Calculated properties

- 3R-lithium titanium disulfide (space group R-3m), neutral Li-on-Ti antisite defect (LiTi), 52-atom cell: mTASK density of states within about 0.4 eV of the Fermi level 0.399 states/eV per atom